First-principles data

formula  space group  functional  calculated band gap [eV]
C11H15AuCl2N2O2  P1  DFT (LDA)  1.48